| Formula | Symmetry | Case | Functional | Volume per atom [Å3/atom] |
|---|---|---|---|---|
| half-Heusler HfPtGe | F-43m | +3.6% uniaxial strain along [001] | GGA-PBEsol | 19.1 |